Calculated properties

Cr2Si (space group P-3m1)
functional: PET-OMat-S (machine-learned potential)
volume of the unit cell: 71.80 Å³
number of formula units Z: 2

BaLaAu2Zn2 (space group P-3m1)
functional: r2SCAN+SOC
volume of the unit cell (Z = 1): 153.0 Å³

Al4AsN3 (space group P3m1)
functional: PET-OMAD-S (machine-learned potential)
volume of the unit cell (Z = 1): 103.9 Å³

NiIrY2 (space group Amm2)
functional: MACE-MPA-0 (machine-learned potential)
volume of the unit cell (8 atoms): 170.6 Å³

Cr2AlC MAX phase (space group P63/mmc)
functional: PBEsol
volume of the unit cell (8 atoms): 86.25 Å³

CrV5 (space group Cmmm)
functional: r2SCAN
volume of the unit cell (12 atoms): 154.7 Å³

BeHg15Ag8GdB7Se32 (space group P2)
functional: r2SCAN+rVV10
volume of the unit cell: 1516 Å³
number of atoms in the cell: 64
volume per atom: 23.68 Å³

Ru3Si (space group I4/mmm)
functional: r2SCAN
volume of the unit cell: 105.4 Å³
number of atoms in the cell: 8

Hg2CdS2Se (space group Cmc2_1)
functional: HSE06
volume of the unit cell: 646.4 Å³
number of formula units Z: 4

SnRhZr (space group P-62m)
functional: r2SCAN
volume of the unit cell: 171.2 Å³
number of atoms in the cell: 9
volume per atom: 19.02 Å³

K4ZnSb2 (space group R-3m)
functional: vdW-DF-cx
volume of the unit cell (hexagonal axes, 21 atoms): 883.1 Å³

In6Cd3Mg2 (space group P-1)
functional: r2SCAN
volume of the unit cell (11 atoms): 261.7 Å³

Pd2LaSbP (space group P4/nmm)
functional: r2SCAN+SOC
volume of the unit cell: 205.2 Å³
number of atoms in the cell: 10
volume per atom: 20.52 Å³

NbCuO3 (space group R3c)
functional: r2SCAN+rVV10
volume of the unit cell (hexagonal axes, 30 atoms): 329.4 Å³
volume per atom: 10.98 Å³

Be3Si6H8F6 (space group C2)
functional: r2SCAN
volume of the unit cell (Z = 2): 728.2 Å³

Ba7Sc7F34 (space group C2/m)
functional: r2SCAN
volume of the unit cell (96 atoms): 1550 Å³

SnPdF6 (space group R-3)
functional: r2SCAN
volume of the unit cell (hexagonal axes, Z = 3): 338.4 Å³
volume per atom: 14.10 Å³

MnPtCaSi2 (space group I-4m2)
functional: HSE06
volume of the unit cell: 175.9 Å³
number of atoms in the cell: 10
volume per atom: 17.59 Å³

Er5Rh2O12 (space group C2/m)
functional: r2SCAN
volume of the unit cell (38 atoms): 481.1 Å³

HfCaCsF7 (space group Pbcm)
functional: r2SCAN
volume of the unit cell: 685.6 Å³
number of formula units Z: 4

AlTe (space group P6_3/mmc)
functional: vdW-DF3-opt2
volume of the unit cell (8 atoms): 248.8 Å³

Sn2Zn2GeO8 (space group C2/m)
functional: PBEsol
volume of the unit cell (Z = 2): 339.6 Å³

PtHf (space group Pmma)
functional: TM
volume of the unit cell: 71.02 Å³
number of formula units Z: 2
volume per atom: 17.75 Å³

AlScPAs (space group Cc)
functional: PET-OMat-S (machine-learned potential)
volume of the unit cell: 396.1 Å³
number of atoms in the cell: 16